Simulation summary

Calculations on Li2Sr3Si2 [Pbcm] with hybrid DFT (HSE06) yield a theoretical band gap E$_{g}$ of 0.71 eV.
Calculations on LiPb$_{2}$YTe$_{4}$ [P2/m] with hybrid DFT (HSE06) yield a theoretical band gap E$_{g}$ of 1.31 eV.